Computed values

Within r²SCAN, Os4 P12 U1 [Im-3, #204] is found to have a saturation magnetisation μ_0M_s of 0.090 T.

Within r2SCAN+rVV10 with HSE06 band edges, P63/m Ca5P3O12F(0001) on P63/mmc MoTe2(0001) is found to have a valence-band edge of Ca<sub>5</sub>P<sub>3</sub>O<sub>12</sub>F above that of MoTe<sub>2</sub> of -2.21 eV and a conduction-band edge of Ca<sub>5</sub>P<sub>3</sub>O<sub>12</sub>F above that of MoTe<sub>2</sub> of 4.13 eV.